* Ge2Si3 (R-3m): r2SCAN (remark: doubtful) c-axis component of the lattice thermal conductivity tensor at room temperature 56.71 W/m-K